Calculated properties

Formula  Symmetry  Case  Functional  Remark  Result
monoclinic O9TmV3  C2/c  -  r²SCAN  -  density 3.34 g/cm³; energy relative to the most stable decomposition products 29 meV per atom
monoclinic Sn13Zr20  P2/m  -  r²SCAN  -  total DOS at the Fermi energy calculated with SOC 0.53 per eV per atom
RhZn4Ga  C2/c  -  r²SCAN  -  interband part of Im ε(ω) at a photon energy of 0.5 eV 67; interband part of Im ε(ω) at a photon energy of 0.75 eV 42; interband part of Im ε(ω) at a photon energy of 1 eV 39; interband part of Im ε(ω) at a photon energy of 1.25 eV 35; interband part of Im ε(ω) at a photon energy of 1.5 eV 32; interband part of Im ε(ω) at a photon energy of 2 eV 29
film of Ca2SiO4(100) [Pnma] on GeTe(110) [Fm-3m]  -  -  r2SCAN+rVV10  -  separation work 0.69 J/m2; shortest interatomic distance across the interface 1.96 Å; interface dipole barrier -2.65 eV
NdS2  P21/c  -  r²SCAN  -  upper limit of the phonon spectrum 406 1/cm; average phonon wavenumber 193 1/cm; Debye temperature θD from the average phonon frequency 370 K; widest gap in the phonon density of states 82 1/cm; E_ZPE 35.8 meV per atom; constant-volume specific heat (Cv, 298 K) 0.330 J g⁻¹ K⁻¹
LaYAg2As4  P4mm  -  r²SCAN  -  volume per atom 21.6 Å^3/atom
half-Heusler ZrIrAs  F-43m  -  r²SCAN  -  upper limit of the phonon spectrum 258 1/cm; highest LO phonon frequency at Γ 238 1/cm; average phonon wavenumber 168 1/cm; Debye temperature θD from the average phonon frequency 323 K; widest gap in the phonon density of states 17 1/cm; E_ZPE 31.3 meV per atom
cubic CCo3Ga  Pm-3m  Al-for-Ga substitution, 1/7 substitution  HSE06  -  electronic DOS in a window of about ±0.4 eV centered on the Fermi energy 0.323 states/eV per atom
B-O5Ta2  -  Au-for-Ta substitution  HSE06  -  emission linewidth at 300 K for electron capture by the -1 charge state 0.73 eV
monoclinic AgBr6Pd  C2/m  -  TASK  -  electronic DOS in a window of about ±0.2 eV centered on the Fermi energy 0.346 states/eV per atom
cubic AlMn  Pm-3m  Ta-for-Al substitution, 1/16 substitution  HSE06  -  electronic DOS in a window of about ±0.4 eV centered on the Fermi energy 0.295 states/eV per atom; degree of spin polarisation around EF -43.37 %; maximum spin magnetic moment on a single atom 3.952 μ_B
tetragonal B2CS  I-42d  -  r²SCAN  -  upper limit of the phonon spectrum 1064 1/cm; highest LO phonon frequency at Γ 1064 1/cm; average phonon wavenumber 639 1/cm; Debye temperature θD from the average phonon frequency 1226 K; widest gap in the phonon density of states 0 1/cm; E_ZPE 118.9 meV per atom
rhombohedral GeSnTe2  R3m  T = 300 K  r2SCAN+rVV10  -  lattice thermal conductivity (κl) along [100] 3.0 W m⁻¹ K⁻¹; phonon thermal conductivity along b 3.0 W m⁻¹ K⁻¹; lattice part of the thermal conductivity along c 0.82 W m⁻¹ K⁻¹
tetradymite-type Sb2SeTe2  -  biaxially strained by -3% in the (11-20) plane  r2SCAN+D3(BJ)  -  strain perpendicular to the (11-20) plane 1.633 %
tetragonal H2Hf2Pd  I4/mmm  -  r²SCAN  -  average Bader volume per Hf atom 13.9 Å3; average Bader volume per Pd atom 22.4 Å3; average Bader volume per H atom 6.0 Å3
rhombohedral Mg3Ni3O8Pd  R-3m  -  HSE06  -  calculated minimum direct band gap 3.61 eV
monoclinic S4SeSr5  C2/m  hole-type charge carriers  r2SCAN + SOC  -  largest ratio of power factor to scattering time at 300 K 6.6 ×10¹⁰ W/(m K² s); largest ratio of power factor to scattering time at 600 K 19 ×10¹⁰ W/(m K² s); largest ratio of power factor to scattering time at 900 K 32 ×10¹⁰ W/(m K² s)
TbFe6Ga6  Immm  -  r²SCAN  -  44 component of the elastic stiffness tensor in Voigt notation 50.9 GPa; 55 component of the elastic stiffness tensor in Voigt notation 76.0 GPa; 66 component of the elastic stiffness tensor in Voigt notation 57.6 GPa
cubic Ag5Ba  F-43m  -  vdW-DF  without LO-TO splitting  highest Γ-point phonon frequency 176 1/cm
Th2Si3  Imm2  -  r²SCAN  -  density 7.76 g/cm³; energy relative to the most stable decomposition products 59 meV per atom; cohesive energy Ec 5.80 eV/atom; density of states at the Fermi energy 0.65 per eV per atom
monoclinic N4P2SSi  P2_1/c  -  r2SCAN+rVV10  -  formation energy from the elements -0.63 eV/atom
film of LuRh2(111) [Fd-3m] on Ag(111) [Fm-3m]  -  -  r2SCAN+rVV10  -  separation work 2.92 J/m2; shortest interatomic distance across the interface 2.80 Å; contact potential difference Φ(LuRh2) − Φ(Ag) 0.721 eV
tetragonal Ga2In2Zn  P4/mbm  -  r²SCAN  -  real part ε1 of the complex permittivity for 633 nm light -43; imaginary permittivity ε″ at 633 nm 22
tetragonal Mg2ScY3  P4/mmm  -  optB86b-vdW  doubtful: it includes the strain energy of another functional's geometry  formation energy from the elements -0.03 eV/atom